Simulation summary

With DFT (r2SCAN), we obtain for Y4ScMg5 in P4/mmm a worst-axis resistivity scaling figure of merit ρ0 × λ of 24.6 ×10⁻¹⁶ Ω m².

Calculations on Li3AmP2 in P-3m1, no. 164 with DFT (r2SCAN) yield a worst-axis resistivity scaling figure of merit ρ0 × λ of 101 ×10⁻¹⁶ Ω m².

With DFT (r2SCAN), we obtain for Mn4FeCo10Si5 in R-3m, no. 166 a Mn 3d partial density of states at the Fermi level per eV per Mn atom of 0.30, a Fe 3d partial density of states at the Fermi level per eV per Fe atom of 0.066, a Co 3d partial density of states at the Fermi level per eV per Co atom of 0.20 and a Si 3p partial density of states at the Fermi level per eV per Si atom of 0.17.

Calculations on CdHg5Se2Te4 in Cm, no. 8 (at 1 gigapascals) with r2SCAN+D3(BJ) yield an average volume per atom of 32.1 Å³ per atom.